First-principles data

Crystal, Symmetry, Method, Energy of formation [eV/atom]
VIrCuGa, F-43m, r²SCAN, -0.33
YSc2ZrN4, R3m, r²SCAN, -2.06